Calculations on Na2Ga2GeS6 (No. 43) with r2SCAN+rVV10 yield a total magnetic moment per formula unit of 0.00 μB.